the gallium aluminum nitride GaAlN₂ (space group Pmc2₁) was studied in r2SCAN, where its Frohlich binding (hole) equals 165 meV and its Frohlich binding (electron) equals 59 meV.

the cerium hafnium oxide CeHf₃O₈ (space group P1) was studied in r2SCAN, where its Frohlich binding (hole) equals 252 meV.

Within r2SCAN, the mercury phosphide HgP₂ (space group R3m) is found to have a Frohlich binding (hole) of 1 meV and a Frohlich binding (electron) of 0.3 meV.

Within r2SCAN, Be₂SnSiP₄ (space group I4̄) is found to have a Frohlich binding (hole) of 8 meV and a Frohlich binding (electron) of 8 meV.